Calculated properties

When electron transport in Ga2Si2O7 (space group P2_1/c) is calculated with HSE06 with spin–orbit coupling, the maximum S²σ/τ at 600 K is 7.3 ×10¹⁰ W/(m K² s) and the maximum S²σ/τ at 900 K is 13 ×10¹⁰ W/(m K² s).
When GaNiPtMn (space group F-43m) (8 GPa) is calculated with LDA, the mean density of states in a window of roughly ±0.2 eV centred on EF is 0.627 states/eV per atom, the average electron speed at the Fermi level is 4.450 10⁵ m/s, the spin polarisation near the Fermi level is -28.20 % and the highest spin magnetic moment among all atomic sites is 3.232 μ_B.
When I-42d AgGaS2(103) on I-42d AgInS2(103) is calculated with r2SCAN+rVV10 with dielectric-dependent hybrid r2SCAN band edges (remark: not checked against measurements), the barrier height for holes going from AgGaS2 to AgInS2 is -0.11 eV and the barrier height for electrons going from AgInS2 to AgGaS2 is 0.78 eV.
We ran r²SCAN on Al3Mn4 (space group C2/m) and found that its Fermi-level DOS projected onto Mn 3d orbitals (per eV per Mn atom) is 0.93 and its Fermi-level DOS projected onto Al 3p orbitals (per eV per Al atom) is 0.30.
When Sn2CaK2S4 (space group C2/m) is calculated with r2SCAN+rVV10, the convex hull distance ΔE_hull is 48 meV per atom, the atomization energy per atom is 3.84 eV atom⁻¹, the ρ is 3.01 g cm⁻³ and the formation energy per atom including spin-orbit coupling is -1.248 eV atom⁻¹.
When WVO4 (space group P-1) is calculated with r2SCAN+U, the average vibrational frequency of the vanadium atoms is 287 cm^-1, the average vibrational frequency of the tungsten atoms is 183 cm^-1 and the average vibrational frequency of the oxygen atoms is 460 cm^-1.
When PdSrSb2O6 (space group R3) is calculated with r²SCAN, the mean atomic volume is 15.3 Å³ per atom.
We ran r²SCAN on ThCu2Na2Se4 (space group C2/m) and found that its principal EFG component Vzz at the Na site is 0.46 ×10²¹ V/m², its ηQ(Na) is 0.19, its absolute value of eQV_zz/h at the sodium nucleus is 1.15 MHz, its highest Na NQR frequency is 0.576 MHz, its principal EFG component Vzz at the Cu site is 1.56 ×10²¹ V/m² and its ηQ(Cu) is 0.30.